DFT results

With r2SCAN + spin-orbit coupling, we obtain for holes in Se2Te (P-3m1) (remark: The undoped crystal's own electrons and holes change the coefficient by 10 μV/K or more up to 10¹⁹ per cm³ at 300 K, up to 10²⁰ at 600 K and up to 10²⁰ at 900 K, and the second set's often at heavier doping and lower temperature too. Those values hang on the gap, and on giving electrons and holes the same relaxation time. r2SCAN usually makes a gap too narrow. HSE06 gives these bands a gap of 0.15 eV) a peak thermoelectric power factor per relaxation time at 300 K for a thermopower magnitude of 100 μV/K or more of 28 ×10¹⁰ W/(m K² s).

Calculations on CoCr2Rh (Pmmm) with r2SCAN yield a ρλ along the worst axis of 15.5 ×10⁻¹⁶ Ω m².

With r2SCAN, we obtain for B6Os7U4 (Im-3m) an atomic volume of 14 A^3/atom.

Calculations on La2Pd3PtAl2 (P3m1) with r2SCAN yield a DOS at the Fermi level (SOC included) of 0.49 per eV per atom.

Calculations on Bi2BrO4Tm (P4/mmm) (absolute temperature 300 K) with r2SCAN yield a frequency at 50% cumulative lattice thermal conductivity of 58 cm⁻¹ and a frequency at 90% cumulative lattice thermal conductivity of 294 cm⁻¹.

With r2SCAN, we obtain for Cs2MgBe2S4 (C2/m) an atomic volume of 23 A^3/atom.

With r2SCAN+rVV10, we obtain for monoclinic GeS2(001)/NaCl-type NaH(100) a work of separation per unit area of 0.20 J/m^2, a minimum distance across the interface d_min of 2.86 Å and an interfacial dipole shift of 0.20 eV.

With r2SCAN+rVV10 shifted to the HSE06 gap, we obtain for Cu3K3S8Ta2 (C2/c) a refractive index at 589 nm for light polarized nearly perpendicular to the ab plane of 2.22, a refractive index for 589 nm light polarised at an angle of 7° to the a-axis of 2.36 and a refractive index at 589 nm for light polarized along b of 2.46.

With r2SCAN+rVV10, we obtain for Ca(SH)Br (P63mc) a relaxation strain of the exfoliated layer of -0.4 %, an interlayer distance in the bulk crystal of 6.07 Å and a shortest interlayer contact of 3.10 Å.

With r2SCAN, we obtain for the Ag6O8SSi(1 0 1) surface (I4_1/amd) a valence band maximum below the vacuum level of 5.9 eV.

Calculations on the 99Ru Mössbauer spectrum of Ru5Si3 (P63/mcm) with r2SCAN yield an average isomer shift relative to Ru metal of -0.50 mm/s.

Calculations on CuIr2Sc4 (R-3m) with r2SCAN yield a free-carrier plasma frequency of 4.11 eV, an rms Fermi velocity ⟨v_F²⟩^(1/2) of 4.44 ×10⁵ m/s, a ρλ of 13.4 ×10⁻¹⁶ Ω m², a smallest intraband plasma frequency of 3.92 eV, a largest intraband plasma frequency of 4.20 eV and an electrical resistivity times electron mean free path (ρ·λ) for transport along the best axis of 12.8 ×10⁻¹⁶ Ω m².

Calculations on CsKPdTe2 (Imm2) with r2SCAN+rVV10 yield an electric field gradient (EFG) Vzz at cesium nuclei of 8.10 ×10²¹ V/m², an EFG asymmetry parameter η at the Cs site of 0.25, an abs(CQ) for Cs of 0.672 MHz, a position of the highest-frequency peak in the cesium NQR spectrum of 0.143 MHz, an electric field gradient (EFG) Vzz at potassium nuclei of 1.31 ×10²¹ V/m² and an EFG asymmetry parameter η at the K site of 0.61.

With r2SCAN, we obtain for AgMg2Zn3 (R-3m) a CIE 1976 lightness of 89, a CIELAB a* of 2, a CIELAB b* of -3 and a CIELAB chroma C* of 3.

With r2SCAN+rVV10 with HSE06 band edges, we obtain for the AlOCl/ZrS2 vdW heterojunction (remark: this method failed a lab check: barrier for holes) a hole barrier from ZrS2 into AlOCl of 1.86 eV.

With r2SCAN, we obtain for Ge4La2Ta3 (P2_1/c) a formation energy per atom of -0.6 eV/atom.

Calculations on FeSb2O6 (P42/mnm) with HSE06 yield a conduction-band effective mass of 0.30 m0.

With r2SCAN+rVV10, we obtain for AlAs2Cs2K (Ibam) a dNN(Al–As) of 2.55 Å, a dNN(K–As) of 3.25 Å and a dNN(Cs–As) of 3.54 Å.

With r2SCAN, we obtain for a substitutional cadmium impurity at the tin site in D019 SnTi3 (P6_3/mmc) (1 in every 6 substituted) an average DOS within approximately ±0.4 eV of the Fermi level of 1.078 states/eV per atom.

Calculations on W on Ta's site in Ta9VO25 (I-4) (site 2a at 0 0 0) with r2SCAN with HSE06 band edges (remark: further charges may be stable) yield an unpaired-spin count for q = +1 of 0.00 and an unpaired-spin count for q = 0 of 1.

With r2SCAN, we obtain for CaLa2O6Sn (R-3) an rms displacement of O along c at 298 K of 0.127 Å and a r.m.s. amplitude of thermal vibration of O transverse to the c-axis at T = 298 K of 0.101 Å.

With r2SCAN, we obtain for Ba3Ca4Sr2 (C2/m) a free-carrier plasma frequency of 1.46 eV, an rms Fermi velocity ⟨v_F²⟩^(1/2) of 2.26 ×10⁵ m/s, a ρλ of 58.4 ×10⁻¹⁶ Ω m², a smallest intraband plasma frequency of 1.39 eV, a largest intraband plasma frequency of 1.53 eV and an electrical resistivity times electron mean free path (ρ·λ) for transport along the best axis of 52.3 ×10⁻¹⁶ Ω m².

With r2SCAN+rVV10, we obtain for F-43m ZnSe(110) on P4mm BaTiO3(110), fit 3 a work of separation per unit area of 0.783 J/m^2 and a minimum distance across the interface d_min of 1.94 Å.

Calculations on the hydrogen interstitial in ZB gallium monoarsenide with the study of a defect in DD-RSH-CAM (with r2SCAN's lattice and size correction) yield a defect acceptor level above the VBM (DD-RSH-CAM) of 0.99 eV, a DD-RSH-CAM depth of the defect's deepest level from the nearer band edge of 0.54 eV, a Hi donor transition level below the CBM, calculated with DD-RSH-CAM of 0.54 eV and a DD-RSH-CAM defect formation energy of the +1 hydrogen interstitial at the valence band edge (relative to gaseous H2) of 1.38 eV.

Calculations on Ca2CeP4Th (P2/m) with r2SCAN+rVV10 yield an E_hull of 2 meV/atom, an E_coh per atom of 5.23 eV/atom, a density ρ of 4.79 g/cm^3 and a formation energy with SOC of -1.572 eV/atom.

With r2SCAN+rVV10, we obtain for Np3Rb4S8Sc (R-3m) an electron occupation of the 3p subshell per sulfur atom of 4.8 and a centroid of the occupied S 3p PDOS (E_VBM = 0) of -3.38 eV.

Calculations on Ba2CuGePd6 (C2/m) with r2SCAN yield an interband contribution to ε2 at 3 eV of 11 and an interband contribution to ε2 at 5 eV of 4.5.

With r2SCAN, we obtain for BaSrInNbO6 (F-43m) (remark: has imaginary modes) an electronic dielectric constant of 4.39, a real part of the refractive index of 2.09, a n_max − n_min of 0.000, a reflectance R (hν < Eg) of 0.125, an electronic part of the polarisability (αel) of 17.7 Å³ per formula unit and a frequency of the highest polar LO mode of 747 cm⁻¹.

Calculations on Co2FeNRh (P4/mmm) with r2SCAN yield a free-carrier plasma frequency of 3.75 eV, an rms Fermi velocity ⟨v_F²⟩^(1/2) of 3.18 ×10⁵ m/s, a ρλ of 12.4 ×10⁻¹⁶ Ω m², a smallest intraband plasma frequency of 3.60 eV, a largest intraband plasma frequency of 4.03 eV and an electrical resistivity times electron mean free path (ρ·λ) for transport along the best axis of 10.6 ×10⁻¹⁶ Ω m².

Calculations on the ZnSTe (Te content 93.75%)–ZnMgTe (Zn content 75%) heterointerface grown on GaSb(001) with HSE06 + spin-orbit coupling yield an electron barrier from ZnS0.0625Te0.9375 into Zn0.75Mg0.25Te of 0.110 eV, a hole barrier from ZnS0.0625Te0.9375 into Zn0.75Mg0.25Te of 0.167 eV, a computed band gap Eg of ZnS0.0625Te0.9375 of 1.864 eV and a computed band gap Eg of Zn0.75Mg0.25Te of 2.140 eV.

Calculations on Co3Cu2La (P6/mmm) with r2SCAN + spin-orbit coupling yield a cobalt orbital moment m_orb for S ∥ c of 0.072 μ_B and a μ_orb of Co (spins ∥ a) of 0.067 μ_B.

With r2SCAN+rVV10, we obtain for Bi2S8Sn5 (P-3m1) a formation energy per atom of -0.4 eV/atom.